| Compound | Space group | Method | Largest principal refractive index in the long-wavelength limit | Effective single-oscillator energy [eV] |
|---|---|---|---|---|
| MgBeP2S6 | P-31c | r2SCAN with the gap of HSE06, with independent particles | 2.59 | 6.6 |